fluorite CdF2 (Fm-3m, #225) by r²SCAN+rVV10 -> formation energy -2.53 eV per atom [experiment: formation enthalpy = -700.4 kJ/mol, or -2.42 eV/atom (C1 (fluorite), 298.15 K)]
BiRbCs2 (P6_3/mmc, #194) by r²SCAN+rVV10 -> calculated bandgap energy 0.17 eV
half-Heusler BiPdNd by r²SCAN+rVV10 -> bulk modulus B_0 86 GPa
CuAl2Se3I (Cm) by r²SCAN+rVV10 -> number of electrons in occupied 3d states per Cu atom 9.8, Cu 3d-band center vs. VBM (occupied states) -1.60 eV, number of electrons in occupied 3p states per Al atom 1.7, number of electrons in occupied 4p states per Se atom 4.7, Se 4p-band center vs. VBM (occupied states) -3.76 eV, number of electrons in occupied 5p states per I atom 5.2
GaZn2AuLa (I4mm, #107) by DFT (LDA) -> density of states N(E) averaged over approximately E_F ± 0.2 eV 0.517 states/eV per atom
cubic FeCo(110)/B2 ErMg(100) junction by r²SCAN+rVV10 -> W_sep 3.22 J m⁻², minimum interfacial distance 2.53 Å, work function of FeCo minus that of ErMg 1.87 eV
α-Sb5O7I by PBE+D3 -> calculated bandgap energy 2.50 eV [experiment: optical gap = 3.3 eV (2MC, single crystal, 298 K, optical absorption edge)]
Co2Si3 (P-4c2, #116), (001) surface, outermost layer a half layer of CoSi2, subsurface Co by DFT-r2SCAN -> isotropic part of the surface stress tensor (positive for tension) 5.9 N/m
Al3AgCd4 (P4/mmm, #123) by HSEsol+SOC -> average volume per atom 18.9 Å3/atom
Rh5CoTa4 (P-1, #2) by DFT-r2SCAN -> average volume per atom 15.0 Å3/atom
AuRuY2 (P4/mmm, #123) by DFT-r2SCAN -> worst-axis resistivity scaling figure of merit ρ_0 × λ 13.5 ×10⁻¹⁶ Ω m²
SiSe (Cmc2_1, #36) by r²SCAN+D4 -> crystal density 3.61 g/cm³, energy above the convex hull of competing phases 48 meV/atom
NaBrF4 (I4/mcm, #140) by r²SCAN + spin-orbit coupling -> spin-splitting energy ΔE (VB) 0.00 meV, k-linear spin-splitting coefficient of the valence band 0.00 eV Å, conduction-band spin splitting Δ_c 0.00 meV, k-linear conduction-band spin-splitting coefficient 0.00 eV Å
TiCs3Br6 (C2/c, #15) by r²SCAN+U+rVV10 -> elastic constant C44 8.9 GPa, elastic constant C55 5.0 GPa, elastic constant C66 3.9 GPa, elastic constant C15 -5.2 GPa, elastic constant C25 -0.8 GPa, elastic constant C35 -3.9 GPa
UK2RbS4 (P2/m, #10) by r²SCAN+rVV10 -> electron density-of-states effective mass 16 m₀, conduction-band effective DOS at 300 K 1.6e+21 cm^-3, gap to the next-higher conduction band in the same spin channel 0.00 eV, valence band DOS mass 27 m₀, valence-band effective DOS at 300 K 3.5e+21 cm^-3, E(VB) − E(VB−1) in the spin channel of the valence-band maximum 0.12 eV
Ga9Co2La (P6/mmm, #191), (10-11) surface, treated as non-magnetic by DFT-PBEsol -> work function 3.84 eV
FeMn3Ta2 (P4/mmm, #123) by PBEsol+DMFT at 600 K with a fixed double counting -> relative DMFT spectral weight of the magnetic ions at the poorer gap edge (taken as 0 for no gap or a gap set by a wide band) 0.00 %
Ta6U2O19 (Cmcm, #63) by r²SCAN+U -> Ta–O nearest-neighbor distance 1.91 Å, U–O nearest-neighbor distance 2.24 Å
BaPdH6 (R-3m) by DFT-PBEsol -> static k value 13.3
WCo2Sr3O9 (C2/m, #12) by r²SCAN+U -> opposite-spin valence band edge below the VBM 0.32 eV, opposite-spin conduction band edge above the CBM 0.42 eV
Pu2Cl3F (C2/m, #12) by r²SCAN+rVV10 -> total spin magnetic moment with spin-orbit coupling 11.72 μB per formula unit
CuPd7 (I4/mmm, #139) by rev-vdW-DF2 -> density of states N(E) averaged over approximately E_F ± 0.2 eV 1.497 states/eV per atom
AlPtSr2 (R3m, #160), ε_[11-20] = -2%, uniaxial by r²SCAN+SOC -> density of states N(E) averaged over approximately E_F ± 0.2 eV 0.769 states/eV per atom, mean Fermi speed 4.195 10⁵ m/s
ordered Cd0.5Zn0.5GeP2 (I-4, #82), H interstitial, at the defect's most favorable μ limit by r²SCAN with HSE06 band edges -> defect formation energy at the valence band maximum (q = +1) 0.65 eV, defect formation energy at the valence band maximum (q = 0) 2.33 eV, defect formation energy at the valence band maximum (q = -1) 3.27 eV